Simulation summary

Crystal	Symmetry	Theory	Remark	Result
cubic Fe6Zn2B	Fm-3m	r2SCAN	-	total magnetic moment 14.57 μB/formula unit
monoclinic Mg5CBi2	C2/m	r2SCAN+rVV10	-	total magnetic moment 0.00 μB/formula unit
Hf3Co4Ga	P4/mmm	mBEEF	another spin order may be lower	magnetic moment 3.10 μB/formula unit
monoclinic K2Fe(HPO4)(H2PO4)F2	P21	r2SCAN+U	-	total magnetic moment 5.00 μB/formula unit